First-principles data

* MnCo₅Ge₃(101̄0) surface in P6₃/mcm: DFT-r2SCAN (remark: on the second side of (10−10), next to Co) kinetic barrier to dissociative adsorption of CH₄ gas with the r2SCAN meta-GGA 0.93 eV, E_ads(dissociated CH₄, adjacent fragments, r2SCAN) 0.60 eV, r2SCAN saddle-point energy for CH₄ dissociation 0.93 eV